Calculated properties

At the rev-vdW-DF2 level, cubic Laves phase YRh2 shows a cell volume V of 421.2 Å³, a number of formula units Z of 8 and a volume per atom of 17.55 Å³.
At the MACE-MPA-0 (machine-learned potential) level, tetragonal LaFePtGe2 (I-4m2, No. 119) shows a unit cell volume of 187.5 Å³, a number of atoms in the cell of 10 and a volume per atom of 18.75 Å³.
According to DFT (LDA), CaNiGe (P4/nmm) has a cell volume of 108.1 Å³ and a number of formula units Z of 2.
At the MACE-MPA-0 (machine-learned potential) level, tetragonal LuAgO (P4/nmm, No. 129) shows a unit-cell volume (Z = 2) of 104.7 Å³ and a volume per atom of 17.45 Å³.
At the DFT-PBEsol level, trigonal Al8P4As3Sb (P3m1, No. 156) shows a unit-cell volume of 356.9 Å³ and a number of formula units Z of 1.
At the DFT (r2SCAN) level, orthorhombic CuPb2Sn2 (Ccc2, No. 37) shows a volume of the unit cell of 515.6 Å³, a number of formula units Z of 4 and a volume per atom of 25.78 Å³.
At the DFT (r2SCAN) level, orthorhombic V3IrRh (Cmmm, No. 65) shows a conventional cell volume (Z = 4) of 272.0 Å³ and a volume per atom of 13.60 Å³.
At the r²SCAN+rVV10 level, tetragonal BaO2 shows a unit cell volume of 97.91 Å³ and a number of formula units Z of 2.
At the rVV10 level, magnetite (Fe3O4) (Fd-3m) shows a cell volume V (56 atoms) of 595.8 Å³.
At the hybrid DFT (HSE06) level, K6OSI2 (Fm-3m) shows a unit-cell volume of 1442 Å³, a number of atoms in the cell of 40 and a volume per atom of 36.05 Å³.
According to DFT (r2SCAN), hexagonal Ce3O (P6_322, No. 182) has a unit cell volume (8 atoms) of 200.3 Å³.
According to DFT (r2SCAN), orthorhombic SiO2 (C222_1, No. 20) has a unit cell volume (24 atoms) of 357.1 Å³ and a volume per atom of 14.88 Å³.
According to PET-OMat-S (machine-learned potential), TaNbC2 (P-6) has a unit cell volume (12 atoms) of 148.4 Å³.
According to PET-MAD-S 1.6 (machine-learned potential), orthorhombic Hg2Zn3SeTe4 (Imm2, No. 44) has a unit cell volume of 599.7 Å³ and a number of formula units Z of 2.
According to DFT (r2SCAN), orthorhombic YSc2Ga2N5 (Imm2, No. 44) has a conventional cell volume (20 atoms) of 228.2 Å³ and a volume per atom of 11.41 Å³.
According to PET-OMAD-S (machine-learned potential), MnP-type PdSi has a conventional cell volume of 116.2 Å³ and a number of atoms in the cell of 8.
At the DFT (LDA) level, orthorhombic Hg2Zn2SeSTe2 (Pmm2, No. 25) shows a unit cell volume of 424.5 Å³, a number of formula units Z of 2 and a volume per atom of 26.53 Å³.
At the AM05 level, trigonal BaMg2AsBi (P3m1, No. 156) shows a cell volume V (5 atoms) of 152.0 Å³.
According to DFT (r2SCAN), tetragonal NbMoAl6 (P4/mmm, No. 123) has a cell volume V (8 atoms) of 123.0 Å³.
At the DFT (r2SCAN) level, Mg6Zn2N (P4/mmm) shows a unit cell volume (Z = 1) of 155.5 Å³ and a volume per atom of 17.28 Å³.
At the vdW-DF2 level, triclinic C4H12Br6O4Ta2 (P-1, No. 2) shows a unit cell volume (Z = 1) of 441.6 Å³.
According to DFT-PBEsol, In4Sn4BiSb3 (P3m1) has a volume of the unit cell of 341.8 Å³ and a number of formula units Z of 1.
According to MACE-MPA-0 (machine-learned potential), rhombohedral ordered CoSi0.25Ge0.75 (R3, No. 146) has a unit-cell volume (hexagonal axes) of 287.0 Å³ and a number of atoms in the cell of 24.
According to DFT-PBEsol, cubic Na4Br3Cl (Pm-3m, No. 221) has a unit cell volume of 201.4 Å³ and a number of formula units Z of 1.
According to PET-OMat-S+D3(BJ) (machine-learned potential), AlGeSe (R-3m) has a volume of the unit cell (hexagonal axes, 18 atoms) of 432.8 Å³.
According to r²SCAN+D3(BJ)-ATM, fergusonite YNbO4 (C2/c) has a volume of the conventional unit cell of 293.3 Å³, a number of atoms in the cell of 24 and a volume per atom of 12.22 Å³.
At the DFT (r2SCAN) level, cubic MgTiAu2 (Fm-3m, No. 225) shows a volume of the conventional unit cell of 273.9 Å³ and a number of atoms in the cell of 16.
At the r²SCAN+rVV10 level, orthorhombic Ta2SiO7 (Cccm, No. 66) shows a cell volume (Z = 4) of 572.0 Å³ and a volume per atom of 14.30 Å³.
According to DFT (r2SCAN), tetragonal Tb4Co3Ga16 (P4/mmm, No. 123) has a conventional cell volume of 393.8 Å³ and a number of formula units Z of 1.
At the r²SCAN+U+rVV10 level, orthorhombic CrMoI2Cl4 (Fdd2, No. 43) shows a cell volume of 1827 Å³ and a number of formula units Z of 8.
At the DFT (LDA) level, cubic Mg2NiCu (Fm-3m, No. 225) shows a unit cell volume (Z = 4) of 220.3 Å³.
At the PET-MAD-S 1.6 (machine-learned potential) level, tetragonal PtS (P4_2/mmc, No. 131) shows a unit-cell volume (4 atoms) of 74.53 Å³ and a volume per atom of 18.63 Å³.